DFT results

1. AgPd(IO₃)₃ (P1̄, #2): DFT-HSE06 (remark: it relaxed far from the starting structure) calculated smallest valence-to-conduction band separation at the same k-point 3.49 eV
2. OsSi₄As₄ (P1, #1): DFT-r2SCAN calculated smallest valence-to-conduction band separation at the same k-point 1.80 eV, bandgap calculated with spin–orbit coupling (SOC) 1.38 eV